Simulation summary

r²SCAN run on Sc3Pd4Cu (R-3m) finished: reflectance (λ = 450 nm) = 36 %, reflectance (λ = 550 nm) = 39 %, reflectance (λ = 633 nm) = 42 %, reflectance (λ = 650 nm) = 44 %
r²SCAN run on RaSrPdO2F2 (I4mm) finished: reflectance (λ = 450 nm) = 16 %, reflectance (λ = 550 nm) = 12 %, reflectance (λ = 633 nm) = 10 %, reflectance (λ = 650 nm) = 10 %
r²SCAN run on Sc3PdAg2 (P4/mmm) finished: reflectance (λ = 450 nm) = 31 %, reflectance (λ = 550 nm) = 34 %, reflectance (λ = 633 nm) = 50 %, reflectance (λ = 650 nm) = 53 %
r²SCAN run on DyPd2Si2 (I4/mmm) finished: reflectance (λ = 450 nm) = 42 %, reflectance (λ = 550 nm) = 51 %, reflectance (λ = 633 nm) = 59 %, reflectance (λ = 650 nm) = 59 %
r²SCAN run on MgTa2Rh3 (P4/mmm) finished: reflectance (λ = 450 nm) = 51 %, reflectance (λ = 550 nm) = 54 %, reflectance (λ = 633 nm) = 56 %, reflectance (λ = 650 nm) = 56 %
r²SCAN run on MgIn4 (I4/m) finished: reflectance (λ = 450 nm) = 90 %, reflectance (λ = 550 nm) = 90 %, reflectance (λ = 633 nm) = 90 %, reflectance (λ = 650 nm) = 90 %
r²SCAN run on Pt9GaSn2 (P4/mmm) finished: reflectance (λ = 450 nm) = 60 %, reflectance (λ = 550 nm) = 63 %, reflectance (λ = 633 nm) = 64 %, reflectance (λ = 650 nm) = 64 %
r²SCAN run on Hf2IrB2 (P4/mbm) finished: reflectance (λ = 450 nm) = 44 %, reflectance (λ = 550 nm) = 50 %, reflectance (λ = 633 nm) = 55 %, reflectance (λ = 650 nm) = 56 %
r²SCAN run on La2Au4SnSb (P-3m1) finished: reflectance (λ = 450 nm) = 47 %, reflectance (λ = 550 nm) = 48 %, reflectance (λ = 633 nm) = 57 %, reflectance (λ = 650 nm) = 58 %
r²SCAN run on Mg5Au4In (P4/mmm) finished: reflectance (λ = 450 nm) = 85 %, reflectance (λ = 550 nm) = 87 %, reflectance (λ = 633 nm) = 89 %, reflectance (λ = 650 nm) = 89 %
r2SCAN+U run on BiMn6O8(PO4) (F-43m) finished: reflectance (λ = 450 nm) = 15 %, reflectance (λ = 550 nm) = 20 %, reflectance (λ = 633 nm) = 16 %, reflectance (λ = 650 nm) = 15 %
r²SCAN run on Mg6In5Ge (P2/m) finished: reflectance (λ = 450 nm) = 79 %, reflectance (λ = 550 nm) = 78 %, reflectance (λ = 633 nm) = 69 %, reflectance (λ = 650 nm) = 69 %
r²SCAN run on NbV3Ga2C2 (P3m1) finished: reflectance (λ = 450 nm) = 53 %, reflectance (λ = 550 nm) = 50 %, reflectance (λ = 633 nm) = 50 %, reflectance (λ = 650 nm) = 50 %
r²SCAN run on Pt2InGe (Pbcm) finished: reflectance (λ = 450 nm) = 52 %, reflectance (λ = 550 nm) = 52 %, reflectance (λ = 633 nm) = 56 %, reflectance (λ = 650 nm) = 56 %
r²SCAN run on La3Y (Cmmm) finished: reflectance (λ = 450 nm) = 70 %, reflectance (λ = 550 nm) = 71 %, reflectance (λ = 633 nm) = 69 %, reflectance (λ = 650 nm) = 69 %
r2SCAN+rVV10 run on CaY6Se8 (Fm-3m) finished: reflectance (λ = 450 nm) = 11 %, reflectance (λ = 550 nm) = 5 %, reflectance (λ = 633 nm) = 17 %, reflectance (λ = 650 nm) = 24 %